When C11b NbSi₂ is calculated with PET-MAD-S 1.6 (machine-learned potential), the unit cell volume is 87.33 Å³ and the number of atoms in the cell is 6. We ran r²SCAN on Ho4TeSe3 (space group P63/mmc) and found that its unit cell volume (16 atoms) is 392.0 Å³ and its volume per atom is 24.50 Å³. When Br₆CuKTe (space group C2) is calculated with r2SCAN+rVV10, the volume of the unit cell (Z = 2) is 591.5 Å³. When NiO (space group R3̄m) is calculated with GGA-PBE, the unit-cell volume (hexagonal axes) is 55.33 Å³, the number of atoms in the cell is 6 and the volume per atom is 9.221 Å³. We ran r2SCAN+D3(BJ) on Al2CF2 (space group R-3m) and found that its unit-cell volume (hexagonal axes, 15 atoms) is 154.8 Å³ and its volume per atom is 10.32 Å³. We ran r2SCAN+D4 on Sb4Se2S (space group R-3m) and found that its unit cell volume (hexagonal axes, 21 atoms) is 589.5 Å³. We ran PET-OMat-S (machine-learned potential) on GdSc3Cu16Ga4 (space group P-43m) and found that its cell volume V (Z = 1) is 343.0 Å³. When S₂Sb₂SnTe₂ (space group R3m) is calculated with rev-vdW-DF2, the volume of the conventional unit cell (hexagonal axes, Z = 3) is 583.4 Å³. When GeO₂S₂Sn (space group Cmmm) is calculated with MACE-MPA-0 (machine-learned potential), the volume of the unit cell is 195.3 Å³ and the number of atoms in the cell is 12. We ran PET-OMat-S (machine-learned potential) on Al₆NbTi (space group P4/mmm) and found that its unit-cell volume is 127.4 Å³ and its number of formula units Z is 1. When grossular (Al₂Ca₃O₁₂Si₃) is calculated with B3LYP, the unit cell volume (Z = 8) is 1696 Å³ and the volume per atom is 10.60 Å³. When 413 MAX phase AlN₃Ti₄ is calculated with PBE+D3, the volume of the unit cell is 176.2 Å³, the number of formula units Z is 2 and the volume per atom is 11.01 Å³. When CdMg₅ (space group P6̄2m) is calculated with BEEF-vdW, the volume of the unit cell is 135.0 Å³, the number of formula units Z is 1 and the volume per atom is 22.50 Å³. When C₆HfZr₅ (space group P6/mmm) is calculated with GGA-PBEsol, the cell volume V (Z = 1) is 158.1 Å³ and the volume per atom is 13.18 Å³. When C₁₅H₁₅N₅O₃Zn (space group P1̄) is calculated with r2SCAN+rVV10, the unit cell volume is 768.3 Å³, the number of atoms in the cell is 78 and the volume per atom is 9.850 Å³. We ran vdW-DF-cx on VCo2Si (space group Fm-3m) and found that its conventional cell volume is 176.7 Å³, its number of atoms in the cell is 16 and its volume per atom is 11.04 Å³. When HfO₉Sr₃Zr₂ (space group Cmmm) is calculated with r²SCAN, the unit-cell volume (30 atoms) is 424.4 Å³. When Be2Zn2SeS3 (space group C2) is calculated with PET-OMAD-S (machine-learned potential), the conventional cell volume is 274.6 Å³ and the number of atoms in the cell is 16. When Na3AsTe3 (space group P213) is calculated with r2SCAN+rVV10, the volume of the conventional unit cell (Z = 4) is 839.7 Å³ and the volume per atom is 29.99 Å³. When O₂Ru (space group P4₂/mnm) is calculated with BLYP, the conventional cell volume (Z = 2) is 66.06 Å³ and the volume per atom is 11.01 Å³. When NaGeP (space group R3m) is calculated with r²SCAN, the cell volume V (hexagonal axes) is 196.3 Å³ and the number of formula units Z is 3. We ran r²SCAN on Bi₂F₅Na₃O₂ (space group I4/mmm) and found that its cell volume V (24 atoms) is 343.9 Å³ and its volume per atom is 14.33 Å³. When CdPt₂Sc (space group P4/mmm) is calculated with r2SCAN-L (remark: doubtful: it relaxed to a cell whose proportions differ from the given one's by over 8%), the conventional cell volume is 70.68 Å³, the number of formula units Z is 1 and the volume per atom is 17.67 Å³. We ran HSE on AgAuIn (space group R3̄m) and found that its conventional cell volume (hexagonal axes, Z = 6) is 402.5 Å³ and its volume per atom is 22.36 Å³.